Simulation summary

We ran optB86b-vdW on PbBi [No. 129] and found that its density is 10.83 g/cc and its DOS(EF) is 0.49 per eV per atom.
We ran r²SCAN on YMg4Cu [No. 65] and found that its mean atomic volume is 22 Å3/atom.
When Ca2MnO4 [No. 139] is calculated with GW (G0W0 from r2SCAN), the calculated E_gap is 2.8 eV.
We ran r2SCAN+U on Cs2UCl6 [P-3m1] and found that its bulk modulus B0 is 14 GPa.
When Ni3Si [Pm-3m] is calculated with GGA-PBE, the mean atomic volume is 11 Å3/atom.
We ran r²SCAN on L-SbOF [No. 62] and found that its density is 4.85 g/cc, its energy above the convex hull of competing phases is 25 meV atom⁻¹ and its cohesive energy Ec is 3.97 eV per atom.
We ran r2SCAN+U on rhombohedral LaFeO3 and found that its 2p orbital population per O atom (occupied states) is 5.0 and its normalized first moment of the occupied O 2p projected density of states about the VBM is -2.53 eV.
When marcasite-type OsP2 [Pnnm] is calculated with r²SCAN, the conduction-band effective mass is 0.75 m_0.
We ran HISS+SOC on HfAuPtZn [No. 216] and found that its average DOS within approximately ±0.2 eV of the Fermi level is 0.366 states/eV per atom and its mean Fermi velocity ⟨vF⟩ is 8.423 10⁵ m/s.
We ran r²SCAN on Fe2B7 [Pbam] and found that its Fe 3d PDOS at EF (states/eV/Fe atom) is 0.52 and its B 2p PDOS at EF (states/eV/B atom) is 0.065.
We ran r²SCAN on MgCr2Se4 [No. 227] (calculated at 300 K) and found that its phonon frequency below which 50% of the heat is carried is 48 1/cm and its phonon frequency below which 90% of the heat is carried is 105 1/cm.
When Mg3CdZn2S6 [No. 156] is calculated with r²SCAN, the lowest q = 0 optical phonon frequency ν_opt (minus sign if imaginary) is 35.70 1/cm, the average lattice thermal conductivity at 300 K is 9.824 W m-1 K-1, the phonon thermal conductivity perpendicular to the c-axis at 300 K is 12.32 W m-1 K-1 and the average lattice thermal conductivity of the isotopically pure crystal at 300 K is 10.24 W m-1 K-1.
We ran r2SCAN+rVV10 on I41md NbAs(001) on R3m Sb2TeSe2(0001) and found that its shortest film–substrate distance is 2.85 angstrom.
We ran GGA-PBEsol on Ti3ZnN [No. 221] and found that its average DOS within approximately ±0.2 eV of the Fermi level is 0.680 states/eV per atom, its direction-averaged ωp is 3.100 eV and its direction-averaged ρλ is 14.34 10⁻¹⁶ Ω m².
When AuPS4 [P-1] is calculated with rev-vdW-DF2, the heat of formation is -0.1 eV per atom.
When a-Se-Sb-Ga (23 at.% Sb and 17 at.% Ga, balance Se) is calculated with r2SCAN+rVV10 (remark: a learned potential made the glass), the harmonic cV at 100 K is 0.207 kJ/(kg K), the harmonic cV at 150 K is 0.243 kJ/(kg K), the harmonic cV at 200 K is 0.260 kJ/(kg K), the harmonic cV at 250 K is 0.269 kJ/(kg K), the harmonic cV at 300 K is 0.274 kJ/(kg K) and the harmonic cV at 400 K is 0.279 kJ/(kg K).
We ran r²SCAN on La3Ru2Ga3 [C2/m] and found that its free-carrier plasma energy without interband screening is 2.93 eV, its minimum Drude plasma frequency over polarization directions is 2.30 eV, its energy of the lowest plasmon mode is 11.97 eV, its plasmonic quality factor −ε1/ε2 at 633 nm is 0.02, its solar absorptance at zero transmittance is 42 % and its visible transmittance T_vis at a film thickness of 10 nm is 22 %.
When amorphous Ta71Sc29 oxide is calculated with r2SCAN with HSE06's shift (remark: a learned potential made the glass), the calculated band gap energy by the Tauc method is 4.735 eV and the refractive index (633 nm) is 2.097.
When LuCoO2 [No. 166] is calculated with r2SCAN+U, the 2p orbital population per O atom (occupied states) is 5.0 and the normalized first moment of the occupied O 2p projected density of states about the VBM is -5.10 eV.
When InAlS3 [No. 36] is calculated with r2SCAN+rVV10, the lattice vibrational free energy at 50 K is 44 meV atom⁻¹, the lattice vibrational free energy at 100 K is 41 meV atom⁻¹, the lattice vibrational free energy at 200 K is 26 meV atom⁻¹, the lattice vibrational free energy at 298 K is 2 meV atom⁻¹, the lattice vibrational free energy at 600 K is -113 meV atom⁻¹ and the lattice vibrational free energy at 1000 K is -323 meV atom⁻¹.
We ran r²SCAN on Fe5Si3 [No. 193] (remark: not an altermagnet) and found that its maximum spin polarization of the current over all directions is 0.00 %, its largest altermagnetic band splitting is 0.00 eV and its average AM spin splitting is 0.000 eV.
We ran HSE06 + SOC on electrons in Na2HPO4·H2O [No. 2] and found that its thermoelectric power (TEP) at 900 K with doping of 1e+18 per cubic centimetre is -548 μV K⁻¹, its thermoelectric power (TEP) at 900 K with doping of 1e+19 per cubic centimetre is -351 μV K⁻¹ and its thermoelectric power (TEP) at 900 K with doping of 1e+20 per cubic centimetre is -166 μV K⁻¹.
When La2GaFeO6 [No. 148] is calculated with r²SCAN (remark: not the ground state), the lowest q = 0 optical phonon frequency ν_opt (minus sign if imaginary) is 24.59 1/cm.
We ran GGA-PBEsol on ZrTiNbN3 [C2/c] and found that its mean atomic volume is 11 Å3/atom.